Simulation summary

We ran hybrid DFT (HSE06) on InPdTi [P63/mmc] and found that its unit-cell volume (Z = 2) is 103.1 Å³.